Computed values

Ag₈In₂Ga (C2/m)
functional: MACE-MPA-0 (machine-learned potential)
unit-cell volume: 409.7 Å³
number of formula units Z: 2

NbRe (Cmmm)
functional: DFT-PBE
unit-cell volume (Z = 2): 64.99 Å³
volume per atom: 16.25 Å³